r2SCAN+U run on VO2(M1) (space group P21/c) finished: cell volume V (Z = 4) = 118.6 Å³
PBE run on CsCl-type TiOs finished: cell volume = 29.62 Å³, number of atoms in the cell = 2
BLYP run on PdSnSb (space group F-43m) finished: unit-cell volume = 307.6 Å³, number of atoms in the cell = 12
PET-OMat-S (machine-learned potential) run on Rb4AuI2Cl (space group Imma) finished: unit cell volume = 1505 Å³, number of formula units Z = 4
PBEsol run on LaIrIn2 (space group Cmcm) finished: volume of the conventional unit cell (16 atoms) = 378.9 Å³, volume per atom = 23.68 Å³
r2SCAN run on La8Rh5Cu (space group I-4) finished: cell volume = 735.0 Å³, number of atoms in the cell = 28, volume per atom = 26.25 Å³
r2SCAN+rVV10 run on CsBiO3 (space group P63/mmc) finished: cell volume (10 atoms) = 210.5 Å³, volume per atom = 21.05 Å³
SevenNet-l3i5 (machine-learned potential) run on cubic SrNbO3 finished: volume of the unit cell = 68.45 Å³, number of formula units Z = 1
PBEsol run on Y2In3Ga3As8 (space group P3m1) finished: cell volume V = 434.4 Å³, number of atoms in the cell = 16
r2SCAN run on Ta2W (space group I4/mmm) finished: conventional cell volume (6 atoms) = 103.4 Å³, volume per atom = 17.23 Å³
r2SCAN+D3(BJ) run on W2V2S5Te3 (space group P3m1) finished: unit cell volume (12 atoms) = 243.5 Å³
SevenNet-0 (machine-learned potential) run on delafossite PdCoO2 (space group R-3m) finished: unit cell volume (hexagonal axes, 12 atoms) = 142.6 Å³
Stillinger-Weber (force field) run on Cd5HgS5Te (space group P3m1) finished: volume of the unit cell = 314.8 Å³, number of atoms in the cell = 12
PET-OMat-S (machine-learned potential) run on RuCoTiSi6 (space group I4mm) finished: cell volume (18 atoms) = 265.8 Å³
r2SCAN run on Ti3SnO (space group Pm-3m) finished: unit cell volume = 74.45 Å³, number of formula units Z = 1
r2SCAN run on rubidium cadmium bromide (space group P6_3/mmc) finished: unit cell volume = 338.8 Å³, number of formula units Z = 2
r2SCAN+rVV10 run on NaTlO (space group P2_1/m) finished: volume of the conventional unit cell = 114.4 Å³, number of formula units Z = 2
TM run on zinc titanium nitride (space group I4_1/amd) finished: cell volume (16 atoms) = 157.4 Å³
r2SCAN run on Ra5Ba3Te8I8 (space group Cm) finished: unit cell volume (48 atoms) = 2032 Å³
r2SCAN run on cubic calcium titanate (space group Pm-3m) finished: conventional cell volume (5 atoms) = 57.57 Å³, volume per atom = 11.51 Å³
PBE run on SbGa7PAs7 (space group Cm) finished: unit cell volume (Z = 2) = 772.3 Å³
HISS+SOC run on HfCoP (space group P-6m2) finished: unit cell volume = 41.69 Å³, number of formula units Z = 1
PET-OMat-S (machine-learned potential) run on AlInGa2S6 (space group R3) finished: conventional cell volume (hexagonal axes) = 584.0 Å³, number of formula units Z = 3
PET-OMAD-S (machine-learned potential) run on Nb3Te (space group Pm-3n) finished: unit-cell volume (Z = 2) = 143.3 Å³, volume per atom = 17.92 Å³